[PBE+D3(BJ)] rhombohedral PbSiCS (No. 160): unit-cell volume (hexagonal axes) = 260.5 Å³, number of formula units Z = 3, volume per atom = 21.71 Å³
[MACE-MPA-0 (machine-learned potential)] rhombohedral V₃N₂ (No. 167): unit-cell volume (hexagonal axes) = 292.0 Å³, number of formula units Z = 6, volume per atom = 9.734 Å³
[r²SCAN] rhombohedral AlNi₄Ta₂ (No. 166): unit-cell volume (hexagonal axes) = 273.2 Å³, number of atoms in the cell = 21
[PET-OMat-S (machine-learned potential)] monoclinic Ga₂Sn₄S (No. 12): unit-cell volume (14 atoms) = 345.3 Å³
[HISS] orthorhombic lanthanum(III) sulfide (No. 62): unit-cell volume = 500.3 Å³, number of atoms in the cell = 20, volume per atom = 25.01 Å³
[r2SCAN+rVV10] rhombohedral TcWNa₂O₆ (No. 146): unit-cell volume (hexagonal axes) = 370.2 Å³, number of atoms in the cell = 30, volume per atom = 12.34 Å³
[r2SCAN+D3(BJ)-ATM] orthorhombic In₃NP₂ (No. 44): unit-cell volume = 260.1 Å³, number of atoms in the cell = 12
[PBEsol] CsK2Br3 (P-3m1): unit-cell volume = 231.1 Å³, number of atoms in the cell = 6
[r2SCAN+rVV10] tetragonal GaMnTl₂Se₄ (No. 82): unit-cell volume (Z = 2) = 425.8 Å³, volume per atom = 26.61 Å³
[rigid-ion Morse (force field)] orthorhombic SnTiSi₂O₈ (No. 59): unit-cell volume (24 atoms) = 235.1 Å³
[SevenNet-0 (machine-learned potential)] Mg2Cd3Se3Te2 (R3m): unit-cell volume (hexagonal axes) = 937.2 Å³, number of formula units Z = 3
[MACE-MPA-0+D3(BJ) (machine-learned potential)] monoclinic SnCdGe₂O₇ (No. 5): unit-cell volume = 289.0 Å³, number of formula units Z = 2, volume per atom = 13.13 Å³
[PET-OMAD-S (machine-learned potential)] orthorhombic ordered Zn₀.₅Cd₀.₅Te (No. 26): unit-cell volume = 248.1 Å³, number of atoms in the cell = 8, volume per atom = 31.01 Å³
[MACE-MPA-0 (machine-learned potential)] ZrO2 (P42/nmc): unit-cell volume = 70.57 Å³, number of atoms in the cell = 6
[PBE+D3(BJ)] ZB gallium monoarsenide: unit-cell volume (Z = 4) = 185.4 Å³
[PBEsol] rhombohedral Pd₂ZrSrSb₂ (No. 160): unit-cell volume (hexagonal axes) = 426.3 Å³, number of atoms in the cell = 18, volume per atom = 23.68 Å³
[SevenNet-0 (machine-learned potential)] tetragonal ZrAl₂BaO₆ (No. 123): unit-cell volume (10 atoms) = 108.9 Å³, volume per atom = 10.89 Å³
[r²SCAN] Li4Ca3Ge2N6 (C2/m): unit-cell volume = 354.9 Å³, number of atoms in the cell = 30
[r2SCAN+rVV10] K2Na2Bi2Si2O7(CO3)2 (C2): unit-cell volume (Z = 2) = 617.8 Å³, volume per atom = 13.43 Å³
[LDA] hexagonal chromous oxide (No. 189) (remark: not the ground state; doubtful): unit-cell volume = 55.54 Å³, number of atoms in the cell = 6, volume per atom = 9.256 Å³
[HSE06] tetragonal CuCsBr₂ (No. 129): unit-cell volume = 262.2 Å³, number of atoms in the cell = 8
[PBEsol] W2Si3Ge (Amm2): unit-cell volume = 168.2 Å³, number of atoms in the cell = 12
[r²SCAN] monoclinic BiLaCaSrO₆ (No. 7): unit-cell volume (20 atoms) = 298.0 Å³, volume per atom = 14.90 Å³
[r²SCAN] tetragonal TiHf₂Mg (No. 123): unit-cell volume (4 atoms) = 84.08 Å³, volume per atom = 21.02 Å³
[r²SCAN] rhombohedral CsAcC₂O₆ (No. 166): unit-cell volume (hexagonal axes, 30 atoms) = 544.2 Å³
[PBEsol] tetragonal La₂Pd₂PBiO₂ (No. 99): unit-cell volume (Z = 1) = 152.5 Å³, volume per atom = 19.07 Å³
[rVV10] tetragonal AlPd₂TiSr (No. 119): unit-cell volume (10 atoms) = 210.9 Å³
[LDA] monoclinic ordered Al₀.₅Ga₀.₅As (No. 8): unit-cell volume (8 atoms) = 178.8 Å³
[SG4] orthorhombic Sn₃PbSe₄ (No. 65): unit-cell volume (16 atoms) = 424.0 Å³
[r2SCAN+U] monoclinic V₂RuO₅ (No. 7): unit-cell volume (Z = 4) = 331.8 Å³
[optB88-vdW] trigonal Mo₄HfTa (No. 164): unit-cell volume = 101.1 Å³, number of formula units Z = 1
[PET-OMat-S (machine-learned potential)] tetragonal diplatinum silicide (No. 139): unit-cell volume (Z = 2) = 94.45 Å³